When Cs2SiSeS2 (C2/m) is calculated with r²SCAN+rVV10, the field gradient Vzz (Si) is -3.29 ×10²¹ V/m², the field gradient's asymmetry (Si) is 0.77, the field gradient Vzz (Se) is 28.7 ×10²¹ V/m² and the field gradient's asymmetry (Se) is 0.18.
When Mg4CuGa (I422) ((100) plane strained biaxially by +3%) is calculated with hybrid DFT (HSE06), the volume is 20 Å³ per atom.
When Cu2Ru3O8 (C2/m) is calculated with DFT (r2SCAN), the shear modulus is 61.6 GPa, the Young's modulus is 163 GPa, the Poisson ratio is 0.32, the density is 6.59 g/cm³, the hydrostatic bulk modulus is 144 GPa and the universal anisotropy index is 1.3.
When R-3m NaN3(01-12) on R-3 La4Ti3O12(10-14) is calculated with r²SCAN+rVV10, the work of separation is 0.61 J/m², the shortest distance across is 2.17 Å and the interface dipole is -0.83 eV.
We ran PBEsol+DMFT at 600 K with J = 1 eV on Ba2CrS4 (Pnma) (j: 1.0, double counting: following, bands: pbesol, kelvin: 600) and found that its magnetic ions' share of the states at the poorer edge of the gap by DMFT, taken as 0 if there is no gap or a wide band sets it is 47 %.
When Cd5OS4 (I-4m2) is calculated with DFT (r2SCAN), the strongest Raman line is 298 cm-1, the strongest Raman line percent of area is 39, the strongest Raman line efficiency is 360 ×10⁻⁹ per cm per sr, the total Raman efficiency is 930 ×10⁻⁹ per cm per sr and the mean electronic permittivity is 5.72.
When Ba4Al8O15 (P6_322) is calculated with DFT (r2SCAN), the volume is 15 Å³ per atom.
When As4TeSe3Cl4 (P1) is calculated with rVV10, the mean electron effective mass is 0.31 electron masses.
When Ag2Cr3NbS8 (P222_1) is calculated with DFT (r2SCAN), the electron mass (along a) is 0.55 m_e, the electron mass (along b) is 1.0 m_e and the electron mass (along c) is 3.2 m_e.
We ran DFT (r2SCAN) on In3Sn (I4/mmm) and found that its reflectance (450 nm) is 88 %, its reflectance (550 nm) is 88 %, its reflectance (633 nm) is 88 % and its reflectance (650 nm) is 87 %.
We ran r²SCAN+rVV10 on C6H6CaCl2N2O (Pc) and found that its nearest neighbours (N–H) is 1.01 Å, its nearest neighbours (C–H) is 1.08 Å, its nearest neighbours (C–O) is 1.24 Å, its nearest neighbours (C–N) is 1.33 Å, its nearest neighbours (C–C) is 1.39 Å and its nearest neighbours (Ca–O) is 2.28 Å.
When MgAsSe3 (R-3) is calculated with r²SCAN+rVV10, the energy above hull is 53 meV/atom, the cohesive energy is 3.21 eV/atom and the density is 4.49 g/cm³.